| formula | symmetry | theory | E_hull [meV atom⁻¹] | cohesive energy Ec [eV per atom] | DOS at the Fermi level [per eV per atom] | unenhanced Sommerfeld coefficient γ [mJ/(mol K²)] | density [g/cc] | spin-orbit-corrected formation energy per atom [eV per atom] |
|---|---|---|---|---|---|---|---|---|
| La₂Pt₄SnGe₃ (lanthanum platinum tin germanide) | P4̄m2, #115 | r2SCAN | 35 | 5.54 | 0.60 | 14.1 | 11.42 | -0.978 |